DFT results

MgNi4Sn6 (I-42m, No. 121); r²SCAN; volume: 19.1 Å³/atom
HgZnSe2 (Pna21), Se vacancy, site 4a at 0.1 0.14 0.61; HSE (remark: further charges may be stable); E(+2/0) - E_VBM: 0.76 eV; E_CBM - E(+2/0): 0.31 eV
Sc2Co2Ge2C (C2/m); r²SCAN; formation enthalpy: -0.56 eV per atom
ZrFe4Sb (F-43m); r²SCAN; reflectivity for light of wavelength 450 nm: 57 %; reflectivity for light of wavelength 550 nm: 60 %; reflectivity for light of wavelength 633 nm: 57 %; reflectivity for light of wavelength 650 nm: 56 %
Y4AuZn2Al (R-3m, No. 166); r²SCAN; ρλ figure of merit along the worst transport axis: 20.7 ×10⁻¹⁶ Ω m²
ScAuSn (P63mc); r²SCAN; Im ε_inter at ħω = 3 eV: 17; Im ε_inter at ħω = 5 eV: 8.0
Pa-3 PtP2(110) on P-4m2 HgCdTe2(100) [zincblende (110)]; r2SCAN+rVV10 with HSE06 band edges; valence band step from HgCdTe2 to PtP2: -0.07 eV; conduction band step from HgCdTe2 to PtP2: 1.25 eV
Ba8Nb7O24 (P-3m1, No. 164), neutral O monovacancy; r²SCAN; vacancy-induced change in total magnetic moment: 0.58 μ_B